At the HSE06+BSE level, NaSnGaF6 [P3] shows an electron–hole binding energy of the lowest direct excitonic state of 1.085 eV, an excitation energy of the lowest-lying bright excitonic state of 4.553 eV and a real part of the complex refractive index at 589 nm with excitonic effects of 1.814.

According to r2SCAN+U and HSE06, KMn(CO3)F [P-6c2] has a maximum polar LO phonon wavenumber of 1542 cm^-1.

At the r2SCAN+rVV10 level, Bi(TeO<sub>3</sub>)I(210) surface [#14] (terminated by TeO (out of BiTeO<sub>2</sub>) over a half layer of O, Te, a half layer of I, O, a half layer of O, a half layer of I, a half layer of O, BiO (out of BiTeO<sub>2</sub>) and Bi, from the bulk band edges) shows a surface ionization energy of 6.0 eV.

According to r2SCAN with HSE06's shift, amorphous hafnium tantalum lanthanum oxide (Ta/(Hf+Ta+La) = 0.2, La/(Hf+Ta+La) = 0.18) (remark: a learned potential made the glass) has a calculated E<sub>Tauc</sub> of 5.134 eV and a refractive index at 633 nm of 2.096.

According to Meep, on r2SCAN+U with the gap of HSE06, Ag<sub>2</sub>CuFeO<sub>4</sub> [#10] has an ER of the wire-grid polarizer (WGP) at 365 nm of 13.9 dB and a WGP transmittance at 365 nm of 73 %.

At the r2SCAN+rVV10 shifted to the HSE06 gap level, (C<sub>8</sub>H<sub>14</sub>N<sub>2</sub>)Cl<sub>2</sub> [#2] shows an absorption threshold for vertical transitions at α = 1 μm⁻¹ of 5.14 eV, a calculated offset of the absorption onset above the band gap of 0.19 eV, an absorption threshold for vertical transitions at α = 10 μm⁻¹ of 5.33 eV, an optical absorption coefficient for vertical transitions at a wavelength of 589 nm of 0.00 per μm and a η<sub>max</sub> of an ideal 0.5 μm thick solar cell (direct transitions only) of 0.0 %.

According to hybrid DFT (HSE06), electrons trapped by the film itself in amorphous AlN (avg. over sites) (remark: this method failed its lab check in oxides; a learned potential made the glass) has a defect U_eff, charge state -1 of -0.22 eV.

According to AM05, BaSr<sub>2</sub>LaO<sub>4</sub> [#8] has a DOS near E<sub>F</sub> (about ±0.4 eV) of 0.223 states/eV per atom.

According to DFT (r2SCAN), CuAu4 [I4/mmm] has a plasma energy of 8.43 eV, a √⟨v_F²⟩ of 12.7 ×10⁵ m/s, a bulk resistivity × electron mean free path of 9.00 ×10⁻¹⁶ Ω m², an ω<sub>p</sub>,min of 8.43 eV, a plasma frequency along the direction where it is highest of 8.45 eV and a best-axis ρλ of 8.87 ×10⁻¹⁶ Ω m².

At the DFT (r2SCAN) level, Rh<sub>3</sub>PdSi<sub>2</sub> [#26] shows a Rh–Si nearest-neighbor distance of 2.33 angstrom and a Pd–Si nearest-neighbor distance of 2.48 angstrom.

According to DFT (r2SCAN), AgCuGa4 [P4/mmm] has a cell length a of 4.065 angstrom, a unit-cell parameter c of 6.328 angstrom, a theoretical density of 7.151 g cm⁻³, a mean distance to the closest neighbouring atom of 2.513 angstrom and a mean Cu–neighbor distance (8 nearest neighbors) of 2.481 angstrom.

According to r2SCAN+U+rVV10, the (11-20) surface of CsNiI3 [P63/mmc] (ending in I over CsNiI, from the bulk band edges) has a surface ionization energy of 5.9 eV.

According to HSE06+SOC, electrons as charge carriers in Ca<sub>2</sub>NF [#227] has a thermopower S with 1e+18 carriers/cm³ at 300 K of -390 μV/K, a thermopower S with 1e+19 carriers/cm³ at 300 K of -201 μV/K and a thermopower S with 1e+20 carriers/cm³ at 300 K of -62 μV/K.

At the r2SCAN+rVV10 level, BaSn<sub>2</sub>S<sub>5</sub> [#56] (remark: without LO-TO splitting) shows a highest phonon wavenumber at q = 0 (without LO–TO splitting) of 355 cm^-1.

According to r2SCAN+rVV10, P-6m2 TaN(10-10) on Pnma YAlO3(100) (remark: this method failed a lab check: work of separation) has a work of separation of 1.35 J/m².

According to hybrid DFT (HSE06), RbNaAs<sub>2</sub>O<sub>6</sub> [#15] has a calculated band-gap energy of 5.0 eV.